Calculated properties

wolframite InTaO<sub>4</sub>, tantalum-site vacancy (VTa) / r²SCAN with HSE06 band edges (remark: further charges may be stable) / ZPL energy for hole capture by the -2 charge state 2.83 eV / reorganisation energy λ for hole capture by a centre of charge -2 1.09 eV / mean phonon energy ħω for hole capture at q = -2 71 meV / lower bound on the Huang–Rhys factor S for hole capture in charge state -2 15.3 / classical activation energy for non-radiative capture of a hole by the defect with charge -2 0.69 eV / luminescence peak if a centre of charge -2 captures a hole radiatively 1.74 eV
orthorhombic Mg<sub>2</sub>SiO<sub>4</sub> (space group Cmc2<sub>1</sub>, No. 36), aluminum at the silicon position (AlSi) / r²SCAN with HSE06 band edges (remark: further charges may be stable) / zero-phonon line for electron capture in charge state 0 5.21 eV / relaxation energy E<sub>rel</sub> (electron capture, initial charge 0) 1.46 eV / mean energy of the phonons coupled to electron capture by a center of charge 0 70 meV / S (Huang–Rhys, lower bound) for e⁻ capture at q = 0 20.8 / classical nonradiative multiphonon (NMP) barrier for electron capture in charge state 0 2.40 eV / emission peak energy for radiative electron capture in charge state 0 3.75 eV
orthorhombic Sr<sub>3</sub>WN<sub>4</sub> (space group Pmn2<sub>1</sub>, No. 31), tungsten-on-nitrogen antisite defect (WN), Wyckoff position 4b at (0.2, 0.69, 0.55) / r²SCAN with HSE06 band edges (remark: further charges may be stable) / zero-phonon line for electron capture in charge state +2 1.86 eV / relaxation energy E<sub>rel</sub> (electron capture, initial charge +2) 0.69 eV / mean energy of the phonons coupled to electron capture by a center of charge +2 40 meV / S (Huang–Rhys, lower bound) for e⁻ capture at q = +2 17.1 / classical nonradiative multiphonon (NMP) barrier for electron capture in charge state +2 0.49 eV / emission peak energy for radiative electron capture in charge state +2 1.16 eV
cubic TaRuAs (space group F-43m, No. 216), carbon at the arsenic position (CAs) / r²SCAN with HSE06 band edges (remark: further charges may be stable) / zero-phonon line for electron capture in charge state 0 1.00 eV / relaxation energy E<sub>rel</sub> (electron capture, initial charge 0) 0.30 eV / mean energy of the phonons coupled to electron capture by a center of charge 0 22 meV / S (Huang–Rhys, lower bound) for e⁻ capture at q = 0 13.8 / classical nonradiative multiphonon (NMP) barrier for electron capture in charge state 0 0.40 eV / emission peak energy for radiative electron capture in charge state 0 0.70 eV
beta-Ga<sub>2</sub>Se<sub>3</sub> (space group Cc, No. 9), arsenic at the selenium position (AsSe), Wyckoff site 4a, x = 0.16, y = 0.08, z = 0.38 / r²SCAN with HSE06 band edges (remark: further charges may be stable) / zero-phonon line for electron capture in charge state 0 1.49 eV / relaxation energy E<sub>rel</sub> (electron capture, initial charge 0) 0.51 eV / mean energy of the phonons coupled to electron capture by a center of charge 0 18 meV / S (Huang–Rhys, lower bound) for e⁻ capture at q = 0 27.9 / classical nonradiative multiphonon (NMP) barrier for electron capture in charge state 0 0.48 eV / emission peak energy for radiative electron capture in charge state 0 0.99 eV
orthorhombic ZnSiAsP (space group I2<sub>1</sub>2<sub>1</sub>2<sub>1</sub>, No. 24), phosphorus-site vacancy (VP) / r²SCAN with HSE06 band edges / ZPL energy for hole capture by the -1 charge state 1.06 eV / reorganisation energy λ for hole capture by a centre of charge -1 0.49 eV / mean phonon energy ħω for hole capture at q = -1 13 meV / lower bound on the Huang–Rhys factor S for hole capture in charge state -1 36.4 / classical activation energy for non-radiative capture of a hole by the defect with charge -1 0.17 eV / luminescence peak if a centre of charge -1 captures a hole radiatively 0.58 eV
cubic ordered In<sub>0.25</sub>Al<sub>0.75</sub>P (space group P-43m, No. 215), phosphorus-site vacancy (VP) / r²SCAN with HSE06 band edges / ZPL energy for hole capture by the 0 charge state 1.63 eV / reorganisation energy λ for hole capture by a centre of charge 0 0.39 eV / mean phonon energy ħω for hole capture at q = 0 27 meV / lower bound on the Huang–Rhys factor S for hole capture in charge state 0 14.4 / classical activation energy for non-radiative capture of a hole by the defect with charge 0 1.00 eV / luminescence peak if a centre of charge 0 captures a hole radiatively 1.24 eV
monoclinic Na<sub>2</sub>Ca<sub>3</sub>B<sub>5</sub>O<sub>8</sub>(SO<sub>4</sub>)<sub>2</sub>(OH)<sub>2</sub>Cl (space group C2/c, No. 15), hydrogen-site vacancy (VH) / r²SCAN with HSE06 band edges / zero-phonon line for electron capture in charge state 0 4.95 eV / relaxation energy E<sub>rel</sub> (electron capture, initial charge 0) 1.74 eV / mean energy of the phonons coupled to electron capture by a center of charge 0 95 meV / S (Huang–Rhys, lower bound) for e⁻ capture at q = 0 18.4 / classical nonradiative multiphonon (NMP) barrier for electron capture in charge state 0 1.48 eV / emission peak energy for radiative electron capture in charge state 0 3.21 eV